DFT results

## Pt (space group Fm-3m), +3% uniaxial strain along [111]
PBEsol results
remark: doubtful
ρ(300 K): 8.5 micro-ohm cm
measured: unstrained Pt (fcc, Fm-3m): resistivity 9.83 μΩ cm (293 K)